Computed values

| Crystal | Space group | Functional | Result |
|---|---|---|---|
| NbV2Zn3 | C2/m | r2SCAN | unit cell volume (Z = 2) 170.3 Å³; volume per atom 14.19 Å³ |
| Ag15GaSn7TcSe8S16 | P1 | r2SCAN+rVV10 | volume of the unit cell 1183 Å³; number of formula units Z 1; volume per atom 24.65 Å³ |